| formula | symmetry | theory | unit cell volume (Z = 1) [Å³] |
|---|---|---|---|
| SnGe$_2$Br$_6$ | P$\bar{3}$m1 | r²SCAN+rVV10 | 275.9 |